* monoclinic CH7N7O4 in Pc, no. 7: SCAN+rVV10 volume of the unit cell 326.6 Å³, number of formula units Z 2
* tetragonal Al4NPAs2 in P-42m, no. 111: r²SCAN volume of the unit cell (Z = 1) 147.2 Å³
* cubic NiSnS in P213, no. 198: r2SCAN+rVV10 volume of the unit cell (12 atoms) 201.2 Å³, volume per atom 16.77 Å³
* monoclinic VPdAu6 in C2/m, no. 12: r²SCAN volume of the unit cell (16 atoms) 271.3 Å³
* monoclinic Cu3Mg2TaO6 in C2/m, no. 12: r²SCAN volume of the unit cell 281.8 Å³, number of formula units Z 2, volume per atom 11.74 Å³
* orthorhombic BaAu7Ge2 in Cmmm, no. 65: r²SCAN volume of the unit cell 461.4 Å³, number of atoms in the cell 20, volume per atom 23.07 Å³
* orthorhombic InAl3As3Sb in Amm2, no. 38: r²SCAN volume of the unit cell 412.7 Å³, number of atoms in the cell 16, volume per atom 25.79 Å³
* wurtzite indium(III) antimonide: BLYP volume of the unit cell (4 atoms) 157.9 Å³, volume per atom 39.47 Å³
* Bi3SbTe6 in P21/m: r2SCAN+rVV10 volume of the unit cell (20 atoms) 714.4 Å³
* rhombohedral Sr2AgSi in R3m, no. 160: r2SCAN+rVV10 volume of the unit cell (hexagonal axes, 12 atoms) 412.0 Å³, volume per atom 34.33 Å³
* tetragonal NaSr2AsO in P4/mmm, no. 123: HSE volume of the unit cell 113.9 Å³, number of formula units Z 1
* rhombohedral CuAl5 in R-3c, no. 167: PET-OMat-S (machine-learned potential) volume of the unit cell (hexagonal axes) 562.5 Å³, number of formula units Z 6, volume per atom 15.63 Å³